Simulation summary

Task: estimate the GFN1-xTB (tight binding) result for SiGe (space group Pm, monoclinic).
Answer: conventional cell volume 184.7 Å³ and number of formula units Z 4

Q: What does rVV10 give for BiSb3Te6 (space group Pm)?
A: The conventional cell volume (Z = 1) is 347.0 Å³.

Task: estimate the DFT-LDA result for BaLi2AsP (space group I4mm, tetragonal).
Answer: conventional cell volume 197.9 Å³ and number of formula units Z 2

Q: What does r2SCAN meta-GGA give for Fr2MgFeC6N6 (space group Fm-3m, cubic)?
A: The conventional cell volume (64 atoms) is 1128 Å³ and the volume per atom is 17.62 Å³.

Q: What does r²SCAN+D3(BJ) give for the Pd-In compound PdIn2 (space group Fm-3m, cubic)?
A: The conventional cell volume is 257.3 Å³, the number of formula units Z is 4 and the volume per atom is 21.44 Å³.

Q: What does r²SCAN+rVV10 give for SrBaSi2N4 (space group Pbca, orthorhombic)?
A: The conventional cell volume is 873.0 Å³, the number of atoms in the cell is 64 and the volume per atom is 13.64 Å³.

Task: estimate the r2SCAN meta-GGA result for the Hf-V-Mo compound HfVMo (space group Imma, orthorhombic).
Answer: conventional cell volume 203.6 Å³ and number of formula units Z 4

Q: What does r2SCAN meta-GGA give for Y7Ru2Te2 (yttrium ruthenium telluride) (space group Imm2, orthorhombic)?
A: The conventional cell volume is 593.1 Å³ and the number of atoms in the cell is 22.

Task: estimate the rev-vdW-DF2 result for RuNbSe4 (space group P-6m2).
Answer: conventional cell volume (Z = 1) 125.4 Å³

Q: What does r2SCAN meta-GGA give for the Zr-Au-Cu-Ni compound ZrAuCu2Ni2 (space group Imm2, orthorhombic)?
A: The conventional cell volume (12 atoms) is 160.8 Å³.

Q: What does r2SCAN meta-GGA give for Mg4Rh4Pd3P6 (magnesium rhodium palladium phosphide) (space group Pm-3n, cubic)?
A: The conventional cell volume (Z = 2) is 497.4 Å³ and the volume per atom is 14.63 Å³.

Q: What does rev-vdW-DF2 give for Au2PbSnS5 (space group P3m1)?
A: The conventional cell volume is 191.6 Å³ and the number of atoms in the cell is 9.

Task: estimate the GGA-PBE result for HgZnS2 (space group R3m).
Answer: conventional cell volume (hexagonal axes) 281.0 Å³ and number of atoms in the cell 12

Task: estimate the r²SCAN+rVV10 result for RbKPdP2 (rubidium potassium palladium phosphide) (space group Cmc21, orthorhombic).
Answer: conventional cell volume (Z = 4) 471.2 Å³

Q: What does GGA-PBEsol give for Ba2ScTaO6 (barium scandium tantalum oxide) (space group P4/mmm, tetragonal)?
A: The conventional cell volume (10 atoms) is 138.1 Å³.

Q: What does r2SCAN meta-GGA give for CsFeF3 (space group Cm)?
A: The conventional cell volume is 970.2 Å³ and the number of atoms in the cell is 60.